DFT results

We ran r2SCAN+rVV10 on Fr5AuO2Te [P4/mmm, no. 123] and found that its zz component of the O electric-field-gradient tensor in its principal axis system is 11.0 ×10²¹ V/m², its EFG asymmetry parameter η at the O site is 0.00, its O quadrupolar coupling magnitude is 6.80 MHz, its O NQR frequency ν_NQR (highest line) is 2.04 MHz, its zz component of the Te electric-field-gradient tensor in its principal axis system is 0.53 ×10²¹ V/m² and its EFG asymmetry parameter η at the Te site is 0.00.

When Ni2Pd2Pt [Immm] is calculated with DFT (r2SCAN), the zz component of the Ni electric-field-gradient tensor in its principal axis system is 4.60 ×10²¹ V/m², the EFG asymmetry parameter η at the Ni site is 0.34, the Ni quadrupolar coupling magnitude is 18.0 MHz, the Ni NQR frequency ν_NQR (highest line) is 9.18 MHz and the zz component of the Pd electric-field-gradient tensor in its principal axis system is -0.87 ×10²¹ V/m².

We ran DFT (r2SCAN) on Tl2Cr2TeS6 [C2/m] and found that its zz component of the Te electric-field-gradient tensor in its principal axis system is -1.60 ×10²¹ V/m² and its EFG asymmetry parameter η at the Te site is 0.10.

We ran r2SCAN+U on NaCuCoO4 [P2/m, no. 10] and found that its zz component of the Na electric-field-gradient tensor in its principal axis system is -1.20 ×10²¹ V/m², its EFG asymmetry parameter η at the Na site is 0.31, its Na quadrupolar coupling magnitude is 3.02 MHz, its Na NQR frequency ν_NQR (highest line) is 1.53 MHz, its zz component of the Cu electric-field-gradient tensor in its principal axis system is -0.41 ×10²¹ V/m² and its EFG asymmetry parameter η at the Cu site is 0.54.

We ran DFT (r2SCAN) on Li4Sn3Se8 [R-3m, no. 166] and found that its zz component of the Sn electric-field-gradient tensor in its principal axis system is 5.11 ×10²¹ V/m² and its EFG asymmetry parameter η at the Sn site is 0.04.

We ran r2SCAN+rVV10 on LaEuI4 [C2/c, no. 15] and found that its zz component of the La electric-field-gradient tensor in its principal axis system is -8.45 ×10²¹ V/m², its EFG asymmetry parameter η at the La site is 0.54, its La quadrupolar coupling magnitude is 42.1 MHz, its La NQR frequency ν_NQR (highest line) is 8.74 MHz, its zz component of the Eu electric-field-gradient tensor in its principal axis system is -3.96 ×10²¹ V/m² and its EFG asymmetry parameter η at the Eu site is 0.51.

When La3Al5S12 [Ia-3d] is calculated with DFT (r2SCAN), the zz component of the La electric-field-gradient tensor in its principal axis system is -5.29 ×10²¹ V/m², the EFG asymmetry parameter η at the La site is 0.04, the La quadrupolar coupling magnitude is 26.4 MHz, the La NQR frequency ν_NQR (highest line) is 5.65 MHz, the zz component of the S electric-field-gradient tensor in its principal axis system is 6.27 ×10²¹ V/m² and the EFG asymmetry parameter η at the S site is 0.63.

We ran DFT (r2SCAN) on CrGaAl [P42/mmc, no. 131] and found that its zz component of the Cr electric-field-gradient tensor in its principal axis system is -3.27 ×10²¹ V/m², its EFG asymmetry parameter η at the Cr site is 0.00, its Cr quadrupolar coupling magnitude is 11.9 MHz, its Cr NQR frequency ν_NQR (highest line) is 5.94 MHz, its zz component of the Ga electric-field-gradient tensor in its principal axis system is 14.2 ×10²¹ V/m² and its EFG asymmetry parameter η at the Ga site is 0.44.

When FrLiHgPo2 [Cmme] is calculated with r2SCAN+rVV10, the zz component of the Po electric-field-gradient tensor in its principal axis system is 116 ×10²¹ V/m² and the EFG asymmetry parameter η at the Po site is 0.04.

When Li2CaZrF8 [I-4] is calculated with DFT (r2SCAN), the zz component of the Ca electric-field-gradient tensor in its principal axis system is -0.75 ×10²¹ V/m², the EFG asymmetry parameter η at the Ca site is 0.00, the Ca quadrupolar coupling magnitude is 0.738 MHz, the Ca NQR frequency ν_NQR (highest line) is 0.158 MHz, the zz component of the Zr electric-field-gradient tensor in its principal axis system is -2.32 ×10²¹ V/m² and the EFG asymmetry parameter η at the Zr site is 0.00.

We ran r2SCAN+U on KNiVO4·H2O [Pmn21, no. 31] and found that its zz component of the H electric-field-gradient tensor in its principal axis system is 3.47 ×10²¹ V/m², its EFG asymmetry parameter η at the H site is 0.07, its H quadrupolar coupling magnitude is 0.240 MHz and its H NQR frequency ν_NQR (highest line) is 0.184 MHz.

When CsRbNiH6 [P3m1] is calculated with r2SCAN+rVV10, the zz component of the Cs electric-field-gradient tensor in its principal axis system is 3.96 ×10²¹ V/m², the EFG asymmetry parameter η at the Cs site is 0.00, the Cs quadrupolar coupling magnitude is 0.328 MHz, the Cs NQR frequency ν_NQR (highest line) is 0.070 MHz, the zz component of the Rb electric-field-gradient tensor in its principal axis system is 5.66 ×10²¹ V/m² and the EFG asymmetry parameter η at the Rb site is 0.00.

We ran r2SCAN+rVV10 on Ba3SiO [Imma] and found that its zz component of the Si electric-field-gradient tensor in its principal axis system is 0.24 ×10²¹ V/m², its EFG asymmetry parameter η at the Si site is 0.29, its zz component of the O electric-field-gradient tensor in its principal axis system is 0.71 ×10²¹ V/m², its EFG asymmetry parameter η at the O site is 0.46, its O quadrupolar coupling magnitude is 0.438 MHz and its O NQR frequency ν_NQR (highest line) is 0.126 MHz.

We ran DFT (r2SCAN) on AuInSn [P42/mmc, no. 131] and found that its zz component of the In electric-field-gradient tensor in its principal axis system is -2.87 ×10²¹ V/m², its EFG asymmetry parameter η at the In site is 0.00, its In quadrupolar coupling magnitude is 53.5 MHz, its In NQR frequency ν_NQR (highest line) is 8.92 MHz, its zz component of the Sn electric-field-gradient tensor in its principal axis system is 2.01 ×10²¹ V/m² and its EFG asymmetry parameter η at the Sn site is 0.00.

We ran r2SCAN+U on lanthanum manganite (LaMnO3) [P63/mmc, no. 194] and found that its zz component of the La electric-field-gradient tensor in its principal axis system is 14.1 ×10²¹ V/m², its EFG asymmetry parameter η at the La site is 0.00, its La quadrupolar coupling magnitude is 70.1 MHz, its La NQR frequency ν_NQR (highest line) is 15.0 MHz, its zz component of the Mn electric-field-gradient tensor in its principal axis system is -7.21 ×10²¹ V/m² and its EFG asymmetry parameter η at the Mn site is 0.00.

When cesium orthovanadate (Cs3VO4) [Pnma, no. 62] is calculated with DFT (r2SCAN), the zz component of the V electric-field-gradient tensor in its principal axis system is -1.13 ×10²¹ V/m², the EFG asymmetry parameter η at the V site is 0.79, the V quadrupolar coupling magnitude is 1.42 MHz and the V NQR frequency ν_NQR (highest line) is 0.285 MHz.

We ran DFT (r2SCAN) on Cs3Ag2AcF9 [P-3m1, no. 164] and found that its zz component of the Ag electric-field-gradient tensor in its principal axis system is -0.59 ×10²¹ V/m², its EFG asymmetry parameter η at the Ag site is 0.00, its zz component of the Ac electric-field-gradient tensor in its principal axis system is -22.4 ×10²¹ V/m² and its EFG asymmetry parameter η at the Ac site is 0.00.

We ran r2SCAN+U on Ca3FeScSi3O12 [Ia-3, no. 206] and found that its zz component of the Ca electric-field-gradient tensor in its principal axis system is -3.39 ×10²¹ V/m², its EFG asymmetry parameter η at the Ca site is 0.34, its Ca quadrupolar coupling magnitude is 3.34 MHz, its Ca NQR frequency ν_NQR (highest line) is 0.707 MHz, its zz component of the Fe electric-field-gradient tensor in its principal axis system is 2.76 ×10²¹ V/m² and its EFG asymmetry parameter η at the Fe site is 0.00.

When CON6 [Pnma] is calculated with r2SCAN+rVV10, the zz component of the C electric-field-gradient tensor in its principal axis system is 2.09 ×10²¹ V/m², the EFG asymmetry parameter η at the C site is 0.72, the zz component of the O electric-field-gradient tensor in its principal axis system is -14.1 ×10²¹ V/m², the EFG asymmetry parameter η at the O site is 0.22, the O quadrupolar coupling magnitude is 8.73 MHz and the O NQR frequency ν_NQR (highest line) is 2.59 MHz.

When tetragonal VIr is calculated with DFT (r2SCAN), the zz component of the V electric-field-gradient tensor in its principal axis system is 0.79 ×10²¹ V/m², the EFG asymmetry parameter η at the V site is 0.31, the V quadrupolar coupling magnitude is 0.993 MHz and the V NQR frequency ν_NQR (highest line) is 0.211 MHz.

We ran r2SCAN+rVV10 on SrCl6F2 [P-1] and found that its zz component of the Sr electric-field-gradient tensor in its principal axis system is 14.7 ×10²¹ V/m², its EFG asymmetry parameter η at the Sr site is 0.30, its Sr quadrupolar coupling magnitude is 109 MHz, its Sr NQR frequency ν_NQR (highest line) is 18.0 MHz, its zz component of the F electric-field-gradient tensor in its principal axis system is 2.97 ×10²¹ V/m² and its EFG asymmetry parameter η at the F site is 0.80.

We ran r2SCAN+rVV10 on C8H20I4N4Zn [P-1] and found that its zz component of the Zn electric-field-gradient tensor in its principal axis system is 4.42 ×10²¹ V/m², its EFG asymmetry parameter η at the Zn site is 0.12, its Zn quadrupolar coupling magnitude is 13.0 MHz and its Zn NQR frequency ν_NQR (highest line) is 3.90 MHz.

When BaCa2Pd9 [R-3m] is calculated with DFT (r2SCAN), the zz component of the Ba electric-field-gradient tensor in its principal axis system is 7.71 ×10²¹ V/m², the EFG asymmetry parameter η at the Ba site is 0.00, the Ba quadrupolar coupling magnitude is 44.0 MHz, the Ba NQR frequency ν_NQR (highest line) is 22.0 MHz, the zz component of the Ca electric-field-gradient tensor in its principal axis system is 0.64 ×10²¹ V/m² and the EFG asymmetry parameter η at the Ca site is 0.00.

When Ca16Mg12Pd [Cm, no. 8] is calculated with DFT (r2SCAN), the zz component of the Pd electric-field-gradient tensor in its principal axis system is 7.29 ×10²¹ V/m², the EFG asymmetry parameter η at the Pd site is 0.86, the Pd quadrupolar coupling magnitude is 116 MHz and the Pd NQR frequency ν_NQR (highest line) is 31.5 MHz.